Simulation summary

r2SCAN gives SnCu₃Sr₂Ge₄ (space group P4̄m2, No. 115) a maximum ρλ over the transport axes of 77.8 ×10⁻¹⁶ Ω m².
r2SCAN predicts that YHS (space group P6̄m2, No. 187) has a ρ of 4.45 g/cc, an energy relative to the most stable decomposition products of -82 meV/atom and a cohesive energy per atom of 4.91 eV per atom.
PBEsol predicts that TaLa₂NaO₆ (space group P2₁/c, No. 14) (sheared by +2.25% between the [010] and [100] axes) has an elastic strain energy of 1.172 meV/atom and a tangential stress of 1.218 GPa.
r2SCAN gives HfIr6Zn5 (space group Cmmm) a density of states at the Fermi level of 0.36 per eV per atom.
r2SCAN gives OsTbB₂ (space group Pnma, No. 62) an interband contribution to ε2 at 3 eV of 13 and an interband contribution to ε2 at 5 eV of 10.
r2SCAN predicts that the 121Sb Mössbauer spectrum of rubidium pentafluoroantimonate (space group Cmcm, No. 63) has a Sb isomer shift relative to InSb of -4.63 mm/s, an eQV_zz(Sb) of 13.48 mm/s, a Vzz at the Sb nucleus of -30.8 ×10²¹ V/m² and an EFG asymmetry parameter η at the Sb site of 0.08.
r2SCAN shifted to the HSE06 gap predicts that CaSr₂TeO₆ (space group R3̄, No. 148) has a direct optical absorption onset E_onset at 1 μm⁻¹ of 5.95 eV, a calculated absorption onset relative to the band gap of 0.57 eV, a direct optical absorption onset E_onset at 10 μm⁻¹ of 6.32 eV, an absorption coefficient at 589 nm from direct transitions of 0.00 per μm and an ideal PCE at 0.5 μm absorber thickness (direct transitions only) of 0.0 %.
r2SCAN gives PbBiO₅P (space group P1̄, No. 2) (for T = 300 K) a 50% thermal conductivity accumulation frequency at 100 nm grain size of 37 cm^-1 and a 90% thermal conductivity accumulation frequency at 100 nm grain size of 367 cm^-1.
r2SCAN+rVV10 gives K2Pa2S5 (space group Cmce) a conduction-band effective mass of 7.30 m_e.
r2SCAN predicts that K4NaCd3F12 (space group Im-3m) has a ΔHf of -2.61 eV per atom.
PBEsol gives Ta₂GeB (space group P6₃/mmc, No. 194) a min. optical phonon freq. at Γ (imag. as negative) of 79.44 cm^-1, an ab-plane electron-phonon resistivity at 300 K of 31.83 μΩ·cm, a phonon-limited electrical resistivity ρc at 300 K of 11.67 μΩ·cm, an EPC constant λ of 0.383 and an electron mean free path λ (300 K) of 6.657 nm.
r2SCAN+rVV10 gives C₅H₂N₄ (space group Pca2₁, No. 29) an elastic stiffness C44 of 14.7 GPa, an elastic stiffness C55 of 4.3 GPa and an elastic stiffness C66 of 6.6 GPa.